Simulation summary

When Ti5Fe4Ir (P4/mmm) is calculated with r²SCAN (remark: doubtful), the cell volume (Z = 1) is 136.3 Å³ and the volume per atom is 13.63 Å³.